Calculated properties

At the r²SCAN+rVV10 level, NbBa3As3O in #62 (for T = 300 K) shows a third-order force as a percentage of the second-order force for classical thermal displacements of 18, a percent of heat-carrying phonon scattering due to four-phonon processes of 6 and a 100 × κC/(κP + κC) of 7. According to r²SCAN+rVV10 with HSE06 band edges, Fm-3m PbTe(110) on F-43m ZnSe(110) has a valence band offset Ev(film) − Ev(substrate) of 0.926 eV and a conduction band offset Ec(film) − Ec(substrate) of -1.03 eV. According to r²SCAN+D3(BJ)-ATM, Ca4Po3Te in #221 ((001) in-plane biaxial strain of +3.6%) has a strain energy of 23.09 meV/atom and an avg. in-plane stress (+ = tension) of 2.776 GPa. At the r²SCAN level, Pb3Pt2RhLaCa2 in #38 shows an unscreened free-carrier plasma energy ħω_p of 3.04 eV, a minimum unscreened plasma energy over polarizations of 2.84 eV, a lowest plasmon excitation energy of 13.09 eV, an absorptance averaged over the solar spectrum in the opaque limit of 47 %, a daylight transmittance of a 10 nm film of 24 % and a width of the hyperbolic frequency range of 0.00 eV.